Computed values

Compound; Theory; Remark; Vibrational entropy at 300 K [k_B per atom]; Zero-point energy [meV/atom]
a-Al0.46Ba0.2Mg0.19Si0.15O1.07N0.2; r²SCAN+rVV10; a learned potential made the glass; 2.06; 82.3
a-Al0.73Hf0.27O0.7N0.62; r²SCAN+rVV10; a learned potential made the glass; 1.82; 85.0
a-SiO2-GeO2-Na2O (25.7 mol% GeO2 and 11.7 mol% Na2O, balance SiO2); r²SCAN+rVV10; a learned potential made the glass; 2.04; 91.0
a-Sb60S32As8; r²SCAN+rVV10; a learned potential made the glass; 5.03; 25.8
a-Si0.7B0.3O1.11N0.5; r²SCAN+rVV10; a learned potential made the glass; 1.47; 114
Mo59Nb25Ti16 metallic glass; r2SCAN; "a learned potential made the glass; some cells are partly ordered"; 4.09; 30.5
amorphous Hf31Al30Si21Y18 oxide; r²SCAN+rVV10; a learned potential made the glass; 2.08; 81.1
amorphous Bi55Zr23Ta22 oxide; r²SCAN+rVV10; a learned potential made the glass; 2.97; 58.9
a-In2O3-ZnO-Al2O3 (21.4 mol% ZnO and 6.2 mol% Al2O3, balance In2O3); r²SCAN+rVV10; a learned potential made the glass; 2.67; 61.3
amorphous Fe68B25Sc7; r2SCAN; a learned potential made the glass; 2.87; 52.0
a-Se50S28Ge17Ag5; r²SCAN+rVV10; a learned potential made the glass; 4.65; 31.6
a-Hf0.85Si0.15O0.96N0.69; r²SCAN+rVV10; a learned potential made the glass; 2.36; 73.4
amorphous Si68H20N12 at 2.412 g/cm³; r²SCAN+rVV10; a learned potential made the glass; 1.86; 101
Fe60Ni21Zr19 metallic glass; r2SCAN; a learned potential made the glass; 3.85; 33.3
a-Ge48Se27Te25; r²SCAN+rVV10; a learned potential made the glass; 5.18; 23.4
a-Si0.69Ba0.31O0.68N0.68; r²SCAN+rVV10; a learned potential made the glass; 2.08; 91.1
Cu74Ti26 metallic glass; r2SCAN; "a learned potential made the glass; some cells are partly ordered"; 3.97; 32.1
a-Se54As27Si10Ge9; r²SCAN+rVV10; a learned potential made the glass; 4.59; 31.4
a-HfO2-TiO2-Al2O3-ZrO2 (33.5 mol% TiO2, 13 mol% ZrO2 and 8.1 mol% Al2O3, balance HfO2); r²SCAN+rVV10; a learned potential made the glass; 2.18; 73.2
amorphous B44Si34C22 at 2.098 g/cm³; r²SCAN+rVV10; "a learned potential made the glass; the alloy has partly unmixed"; 1.46; 96.9
a-Ag0.25Se0.75; r²SCAN+rVV10; a learned potential made the glass; 5.50; 21.5
amorphous Ni80Al20; r2SCAN; "a learned potential made the glass; some cells are partly ordered"; 3.46; 39.4
a-Si0.79H0.21 (2.191 g/cm3); r²SCAN+rVV10; a learned potential made the glass; 2.12; 90.5
Co51B32Fe17 metallic glass; r2SCAN; a learned potential made the glass; 2.72; 56.4
a-Al2O3-PbO-SiO2 (37 mol% PbO and 14.8 mol% SiO2, balance Al2O3); r²SCAN+rVV10; a learned potential made the glass; 2.20; 81.7
a-SiO2-Al2O3-ZrO2-B2O3 (27.9 mol% ZrO2, 13.9 mol% Al2O3 and 7.3 mol% B2O3, balance SiO2); r²SCAN+rVV10; a learned potential made the glass; 1.84; 95.1
a-La2O3-Al2O3 (39 mol% Al2O3, balance La2O3); r²SCAN+rVV10; a learned potential made the glass; 2.62; 64.9
a-Si0.31C0.35N0.16H0.18 (2.638 g/cm3); r²SCAN+rVV10; a learned potential made the glass; 1.016; 149
amorphous C81H19 at 2.206 g/cm³; r²SCAN+rVV10; a learned potential made the glass; 0.640; 194
Co0.7B0.3 metallic glass; r2SCAN; a learned potential made the glass; 2.73; 55.2
Mo72Ti16Si12 metallic glass; r2SCAN; a learned potential made the glass; 3.72; 35.5
amorphous Si57B43 at 2.171 g/cm³; r²SCAN+rVV10; a learned potential made the glass; 1.92; 78.7